First-principles data

MgZr3N (Pmmm), at 8 GPa | HSE | lowest optical phonon at the zone centre (negative if imaginary) 150.8 cm⁻¹
rhombohedral FeO₆Y₂Zn (R3̄, rhombohedral), lattice parameters set to La₂FeZnO₆ values | MACE-MPA-0 (machine-learned potential) | lowest optical phonon at the zone centre (negative if imaginary) 120.8 cm⁻¹